crystal & symmetry & theory & result \\
\hline
CuScOS & R-3m, rhombohedral & DFT (r2SCAN) & 298 K rms displacement ⟨u_c²⟩^(1/2) of copper atoms 0.117 Å; square root of the mean-square displacement (MSD) of Cu along an axis normal to c at 298 K 0.111 Å; 298 K rms displacement ⟨u_c²⟩^(1/2) of scandium atoms 0.072 Å; square root of the mean-square displacement (MSD) of Sc along an axis normal to c at 298 K 0.072 Å; 298 K rms displacement ⟨u_c²⟩^(1/2) of oxygen atoms 0.072 Å; square root of the mean-square displacement (MSD) of O along an axis normal to c at 298 K 0.079 Å \\
2H-copper indium oxide & - & DFT (r2SCAN) & 298 K rms displacement ⟨u_c²⟩^(1/2) of copper atoms 0.074 Å; square root of the mean-square displacement (MSD) of Cu along an axis normal to c at 298 K 0.129 Å; 298 K rms displacement ⟨u_c²⟩^(1/2) of indium atoms 0.099 Å; square root of the mean-square displacement (MSD) of In along an axis normal to c at 298 K 0.066 Å; 298 K rms displacement ⟨u_c²⟩^(1/2) of oxygen atoms 0.078 Å; square root of the mean-square displacement (MSD) of O along an axis normal to c at 298 K 0.087 Å \\
Mn(N$_{2}$H$_{4}$)(SO$_{4}$) & Pccn, orthorhombic & DFT (r2SCAN) & rms displacement of Mn along the a axis at 298 K 0.109 Å; √⟨u_b²⟩ of Mn at 298 K 0.099 Å; 298 K rms displacement ⟨u_c²⟩^(1/2) of manganese atoms 0.111 Å; rms displacement of N along the a axis at 298 K 0.120 Å; √⟨u_b²⟩ of N at 298 K 0.114 Å; 298 K rms displacement ⟨u_c²⟩^(1/2) of nitrogen atoms 0.135 Å \\
VP$_{2}$O$_{7}$ & Fdd2, orthorhombic & r²SCAN+U & rms displacement of O along the a axis at 298 K 0.111 Å; √⟨u_b²⟩ of O at 298 K 0.112 Å; 298 K rms displacement ⟨u_c²⟩^(1/2) of oxygen atoms 0.117 Å \\
Rb2LiPO4 & Cmc21 & DFT (r2SCAN) & rms displacement of P along the a axis at 298 K 0.088 Å; √⟨u_b²⟩ of P at 298 K 0.114 Å; 298 K rms displacement ⟨u_c²⟩^(1/2) of phosphorus atoms 0.098 Å; rms displacement of O along the a axis at 298 K 0.120 Å; √⟨u_b²⟩ of O at 298 K 0.142 Å; 298 K rms displacement ⟨u_c²⟩^(1/2) of oxygen atoms 0.122 Å \\
Cu$_{2}$GaAlTe$_{4}$ & I-42m, tetragonal & r²SCAN+rVV10 & 298 K rms displacement ⟨u_c²⟩^(1/2) of tellurium atoms 0.098 Å; square root of the mean-square displacement (MSD) of Te along an axis normal to c at 298 K 0.102 Å \\
Rb$_{2}$CuTaS$_{4}$ & Fddd, orthorhombic & r²SCAN+rVV10 & rms displacement of Ta along the a axis at 298 K 0.088 Å; √⟨u_b²⟩ of Ta at 298 K 0.115 Å; 298 K rms displacement ⟨u_c²⟩^(1/2) of tantalum atoms 0.120 Å; rms displacement of S along the a axis at 298 K 0.118 Å; √⟨u_b²⟩ of S at 298 K 0.149 Å; 298 K rms displacement ⟨u_c²⟩^(1/2) of sulfur atoms 0.149 Å \\
Sc$_{3}$FeC$_{4}$ & Immm, orthorhombic & DFT (r2SCAN) & rms displacement of Sc along the a axis at 298 K 0.060 Å; √⟨u_b²⟩ of Sc at 298 K 0.058 Å; 298 K rms displacement ⟨u_c²⟩^(1/2) of scandium atoms 0.058 Å; rms displacement of Fe along the a axis at 298 K 0.065 Å; √⟨u_b²⟩ of Fe at 298 K 0.053 Å; 298 K rms displacement ⟨u_c²⟩^(1/2) of iron atoms 0.056 Å \\
KScSeS & R3m, rhombohedral & DFT (r2SCAN) & 298 K rms displacement ⟨u_c²⟩^(1/2) of potassium atoms 0.112 Å; square root of the mean-square displacement (MSD) of K along an axis normal to c at 298 K 0.125 Å; 298 K rms displacement ⟨u_c²⟩^(1/2) of scandium atoms 0.096 Å; square root of the mean-square displacement (MSD) of Sc along an axis normal to c at 298 K 0.089 Å; 298 K rms displacement ⟨u_c²⟩^(1/2) of selenium atoms 0.089 Å; square root of the mean-square displacement (MSD) of Se along an axis normal to c at 298 K 0.089 Å \\
Cu$_{2}$NiO$_{3}$ & Pmmn, orthorhombic & r²SCAN+U & rms displacement of O along the a axis at 298 K 0.071 Å; √⟨u_b²⟩ of O at 298 K 0.078 Å; 298 K rms displacement ⟨u_c²⟩^(1/2) of oxygen atoms 0.088 Å \\
lanthanum lutetium oxide (LaLuO$_{3}$) & Pnma, orthorhombic & DFT (r2SCAN) & rms displacement of O along the a axis at 298 K 0.091 Å; √⟨u_b²⟩ of O at 298 K 0.101 Å; 298 K rms displacement ⟨u_c²⟩^(1/2) of oxygen atoms 0.091 Å \\
Ca$_{2}$Cr$_{3}$O$_{8}$ & P-1, triclinic & r²SCAN+U & rms displacement of O along the a axis at 298 K 0.077 Å; √⟨u_b²⟩ of O at 298 K 0.077 Å; 298 K rms displacement ⟨u_c²⟩^(1/2) of oxygen atoms 0.079 Å \\
AsS$_{2}$ & P2$_{1}$, monoclinic & r²SCAN+rVV10 & rms displacement of As along the a axis at 298 K 0.138 Å; √⟨u_b²⟩ of As at 298 K 0.116 Å; 298 K rms displacement ⟨u_c²⟩^(1/2) of arsenic atoms 0.127 Å; rms displacement of S along the a axis at 298 K 0.140 Å; √⟨u_b²⟩ of S at 298 K 0.126 Å; 298 K rms displacement ⟨u_c²⟩^(1/2) of sulfur atoms 0.126 Å \\
YAg3S3 & R-3 & DFT (r2SCAN) & 298 K rms displacement ⟨u_c²⟩^(1/2) of silver atoms 0.249 Å; square root of the mean-square displacement (MSD) of Ag along an axis normal to c at 298 K 0.184 Å; 298 K rms displacement ⟨u_c²⟩^(1/2) of yttrium atoms 0.122 Å; square root of the mean-square displacement (MSD) of Y along an axis normal to c at 298 K 0.108 Å; 298 K rms displacement ⟨u_c²⟩^(1/2) of sulfur atoms 0.134 Å; square root of the mean-square displacement (MSD) of S along an axis normal to c at 298 K 0.117 Å \\
CrNbS$_{5}$ & P2$_{1}$/m, monoclinic & r²SCAN+rVV10 & rms displacement of Cr along the a axis at 298 K 0.090 Å; √⟨u_b²⟩ of Cr at 298 K 0.086 Å; 298 K rms displacement ⟨u_c²⟩^(1/2) of chromium atoms 0.087 Å; rms displacement of Nb along the a axis at 298 K 0.078 Å; √⟨u_b²⟩ of Nb at 298 K 0.066 Å; 298 K rms displacement ⟨u_c²⟩^(1/2) of niobium atoms 0.078 Å \\
triclinic CuLi$_{6}$B$_{4}$O$_{10}$ & P$\bar{1}$, No. 2 & DFT (r2SCAN) & rms displacement of B along the a axis at 298 K 0.100 Å; √⟨u_b²⟩ of B at 298 K 0.083 Å; 298 K rms displacement ⟨u_c²⟩^(1/2) of boron atoms 0.075 Å; rms displacement of O along the a axis at 298 K 0.126 Å; √⟨u_b²⟩ of O at 298 K 0.093 Å; 298 K rms displacement ⟨u_c²⟩^(1/2) of oxygen atoms 0.080 Å \\